DFT results

formula; space group; method; result
Ta2MoIr; P4/mmm; r²SCAN; average interband dielectric loss factor ε″ over the 800–2500 nm band 28
La2AlSn; P21/m; r²SCAN; atomic volume 31 Å³ per atom